Calculated properties

Task: estimate the MACE-MPA-0 (machine-learned potential) result for TcO₂ [P4₂/mnm].
Answer: volume of the unit cell (6 atoms) 64.62 Å³

Q: What does r²SCAN give for KNaSr₃Sn₂ [R3m]?
A: The volume of the unit cell (hexagonal axes, 21 atoms) is 789.0 Å³.

Q: What does r²SCAN give for beta-LiPb?
A: The volume of the unit cell (2 atoms) is 44.38 Å³.

Q: What does GGA-PBEsol give for TlCl [Fm-3m]?
A: The volume of the unit cell is 251.8 Å³ and the number of formula units Z is 4.

Task: estimate the r²SCAN result for Ba₂MgAs₂ [Ibam].
Answer: volume of the unit cell (Z = 4) 642.0 Å³

Task: estimate the AM05 result for YZn2Ga2 [I4/mmm].
Answer: volume of the unit cell (Z = 2) 175.8 Å³ and volume per atom 17.58 Å³

Task: estimate the r2SCAN+rVV10 result for rutile (TiO₂).
Answer: volume of the unit cell 62.04 Å³, number of atoms in the cell 6 and volume per atom 10.34 Å³

Q: What does HISS give for CoZrF₆ [R-3]?
A: The volume of the unit cell (hexagonal axes, Z = 3) is 394.9 Å³ and the volume per atom is 16.46 Å³.

Q: What does PBE+rVV10L give for SnHf₃Ge₄ [P-43m]?
A: The volume of the unit cell (Z = 1) is 232.1 Å³.

Task: estimate the PET-OMat-S (machine-learned potential) result for HfScAu₈Zn₂ [P-1].
Answer: volume of the unit cell (12 atoms) 214.6 Å³

Task: estimate the r²SCAN result for PaC [Fm-3m].
Answer: volume of the unit cell 131.6 Å³ and number of atoms in the cell 8

Q: What does GGA-PBEsol give for Hf₂GeO₆ [Immm]?
A: The volume of the unit cell is 182.1 Å³ and the number of atoms in the cell is 18.

Q: What does GGA-PBEsol give for Sn₃PtSe₄S₄ [C2/m]?
A: The volume of the unit cell (24 atoms) is 580.6 Å³.

Task: estimate the r²SCAN result for InAlO [Pm].
Answer: volume of the unit cell (Z = 26) 1254 Å³

Q: What does GGA-PBE give for AuCuIn₈ [C222]?
A: The volume of the unit cell is 496.6 Å³ and the number of formula units Z is 2.

Q: What does r2SCAN+rVV10 give for RbYSe₂ [R-3m]?
A: The volume of the unit cell (hexagonal axes, Z = 3) is 361.8 Å³ and the volume per atom is 30.15 Å³.

Task: estimate the CHGNet 0.3.0 (machine-learned potential) result for Cs₂AgSbF₆ [Fm-3m].
Answer: volume of the unit cell 819.6 Å³ and number of formula units Z 4

Task: estimate the GGA-PBEsol result for AuI [F-43m].
Answer: volume of the unit cell 258.3 Å³ and number of formula units Z 4

Task: estimate the r²SCAN result for KNaSe [Pnma].
Answer: volume of the unit cell (12 atoms) 335.4 Å³

Task: estimate the GGA-PBEsol result for Cs₃TaO₈ [I-42m].
Answer: volume of the unit cell 442.5 Å³, number of atoms in the cell 24 and volume per atom 18.44 Å³

Q: What does r2SCAN+rVV10 give for UReO₆ [P-3]?
A: The volume of the unit cell is 1014 Å³ and the number of atoms in the cell is 72.

Q: What does r2SCAN-L give for Nb3V3C4 [Amm2]?
A: The volume of the unit cell (Z = 2) is 218.4 Å³.

Task: estimate the r2SCAN+rVV10 result for Li₇Ag₅S₆ [P1].
Answer: volume of the unit cell (Z = 1) 310.1 Å³

Q: What does r²SCAN give for YbIn2O4 [C2/m]?
A: The volume of the unit cell is 202.4 Å³ and the number of atoms in the cell is 14.